Computed values

Li2Zn2AsP (P-4m2) / DFT-PBEsol / unit cell volume: 96.44 Å³ / number of atoms in the cell: 6
cubic WNi₄Cu (F4̄3m) / r2SCAN+SOC / unit cell volume: 274.7 Å³ / number of atoms in the cell: 24
orthorhombic Rb₂PbCl₄ (Pbam) / r2SCAN+rVV10 / unit cell volume (Z = 2): 464.8 Å³
ReSSe (R3m) / optB88-vdW / unit cell volume (hexagonal axes): 174.4 Å³ / number of atoms in the cell: 9